Computed values

Task: estimate the r2SCAN meta-GGA result for Rh3Mg2Si (No. 166).
Answer: unit cell volume (hexagonal axes) 274.3 Å³ and number of atoms in the cell 18

Q: What does HSEsol give for K2PbI4 (Pbam)?
A: The conventional cell volume (Z = 2) is 652.0 Å³ and the volume per atom is 46.57 Å³.

Q: What does r2SCAN+rVV10 give for BaInGeF (P4/nmm)?
A: The unit-cell volume (8 atoms) is 189.4 Å³ and the volume per atom is 23.67 Å³.

Q: What does r2SCAN meta-GGA give for GdScO3 (P63cm)?
A: The unit cell volume (Z = 6) is 412.8 Å³.

Task: estimate the r2SCAN+rVV10 result for IrRuTeO6 (No. 102).
Answer: unit cell volume 203.2 Å³ and number of formula units Z 2

Task: estimate the DFT (PBEsol) result for WZrHfC2 (No. 160).
Answer: volume of the unit cell (hexagonal axes, 15 atoms) 201.5 Å³

Task: estimate the r2SCAN meta-GGA result for Sn2CdPb2S5 (No. 166).
Answer: volume of the unit cell (hexagonal axes) 735.3 Å³ and number of atoms in the cell 30

Task: estimate the HSE06 hybrid DFT result for AgYNa2I6 (No. 146).
Answer: unit-cell volume (hexagonal axes) 1210 Å³ and number of formula units Z 3

Task: estimate the DFT (PBEsol) result for AlLiPCl (No. 160).
Answer: unit cell volume (hexagonal axes) 273.2 Å³, number of atoms in the cell 12 and volume per atom 22.77 Å³

Task: estimate the rSCAN result for Al2GaP2Sb (No. 119).
Answer: conventional cell volume (Z = 2) 277.6 Å³ and volume per atom 23.13 Å³

Task: estimate the PET-MAD-S 1.6 (machine-learned potential) result for MoGe2 (Pnma).
Answer: unit cell volume (Z = 4) 187.1 Å³

Q: What does optB86b-vdW give for AsSBr (No. 40)?
A: The cell volume V (Z = 4) is 358.3 Å³ and the volume per atom is 29.86 Å³.

Q: What does rev-vdW-DF2 give for VMoSe4 (No. 187)?
A: The unit-cell volume (6 atoms) is 121.7 Å³.

Q: What does r2SCAN meta-GGA give for Al5FeCr4 (No. 123)?
A: The cell volume is 136.1 Å³ and the number of formula units Z is 1.

Task: estimate the r2SCAN+rVV10 result for RaS·8H2O (P4).
Answer: cell volume (Z = 1) 244.1 Å³

Q: What does HSE06 hybrid DFT give for Zn4Ni2Mn (No. 166) (remark: doubtful)?
A: The unit cell volume (hexagonal axes, 21 atoms) is 280.9 Å³.

Task: estimate the r2SCAN meta-GGA result for Ga2InAl5P2As6 (No. 8).
Answer: volume of the conventional unit cell 731.4 Å³ and number of formula units Z 2

Q: What does DFT (PBEsol) give for ordered ZnSe0.5Te0.25S0.25 (No. 38)?
A: The volume of the conventional unit cell is 367.1 Å³ and the number of atoms in the cell is 16.

Task: estimate the HSE06 hybrid DFT result for AlBP2 (No. 122).
Answer: volume of the conventional unit cell 249.3 Å³ and number of atoms in the cell 16

Q: What does r2SCAN meta-GGA give for KClO4 (No. 15)?
A: The unit cell volume (24 atoms) is 352.1 Å³.

Task: estimate the DFT (PBEsol) result for ScCa2AsO6 (No. 87).
Answer: unit-cell volume (Z = 2) 224.5 Å³ and volume per atom 11.23 Å³

Q: What does r2SCAN meta-GGA give for Cu2O (No. 74)?
A: The volume of the conventional unit cell is 156.0 Å³, the number of formula units Z is 4 and the volume per atom is 13.00 Å³.

Q: What does r2SCAN+U give for Mo2P2O11 (No. 8)?
A: The unit cell volume is 805.8 Å³ and the number of formula units Z is 4.

Q: What does r2SCAN meta-GGA give for Nb2PtAl3 (P63/mmc)?
A: The unit cell volume is 186.7 Å³ and the number of formula units Z is 2.

Q: What does r2SCAN+rVV10 give for Sn2BaS3 (No. 11)?
A: The cell volume V is 969.1 Å³, the number of atoms in the cell is 36 and the volume per atom is 26.92 Å³.

Task: estimate the HSE06 hybrid DFT result for In4AlGaAs4Sb2 (P1).
Answer: unit cell volume (12 atoms) 341.5 Å³

Task: estimate the MACE-MPA-0 (machine-learned potential) result for Mo2RuCo (P3m1).
Answer: unit cell volume 56.47 Å³, number of formula units Z 1 and volume per atom 14.12 Å³

Task: estimate the r2SCAN+D3(BJ) result for MgAg2SiS4 (I-42m).
Answer: unit cell volume (Z = 2) 340.9 Å³

Q: What does r2SCAN+rVV10 give for WTaAuTe5 (No. 12)?
A: The cell volume is 882.2 Å³ and the number of formula units Z is 4.

Q: What does r2SCAN+rVV10 give for CH4FrN3 (No. 62)?
A: The cell volume V is 411.1 Å³ and the number of atoms in the cell is 36.

Q: What does r2SCAN meta-GGA give for chalcopyrite MgSiAs2 (I-42d)?
A: The unit-cell volume (Z = 4) is 373.9 Å³.

Q: What does PET-OMat-S (machine-learned potential) give for TiAs (P63/mmc)?
A: The unit cell volume (Z = 4) is 139.6 Å³.